## Ca9Pd [P-3m1]
r2SCAN meta-GGA results
minimum principal-axis plasma energy ħω_p,min: 2.24 eV
intermediate principal plasma energy normalized to the largest: 1
solar-weighted absorptance of a planar surface: 33 %
light transmittance τ_v of a layer of thickness 10 nm under daylight illumination: 56 %
plasmonic quality factor −ε_1/ε_2 at 633 nm: 1.13
reflectivity R(λ = 633 nm): 67 %